Sc2Al3SiGe [Cm, #8] by DFT-LDA -> unit cell volume 230.0 Å³, number of atoms in the cell 14
BaAg2O2 [P-3m1, #164] by AM05 -> unit cell volume (Z = 1) 84.26 Å³
InAlPSb [R3m, #160] by DFT (PBE) -> unit cell volume (hexagonal axes) 338.6 Å³, number of formula units Z 3
chalcopyrite MgGeSb2 by HSE06 hybrid DFT -> unit cell volume 500.8 Å³, number of formula units Z 4
Mn4ZnC2P [P-6m2, #187] by r2SCAN meta-GGA -> unit cell volume 87.84 Å³, number of formula units Z 1, volume per atom 10.98 Å³
Cs2KCuF6 [Fm-3m] by WC -> unit cell volume (Z = 4) 690.4 Å³
LuBiF6 [Fm-3m, #225] by r2SCAN meta-GGA -> unit cell volume (32 atoms) 680.3 Å³
Ge2Si2C [Imm2, #44] by MACE-MPA-0 (machine-learned potential) -> unit cell volume 336.9 Å³, number of atoms in the cell 20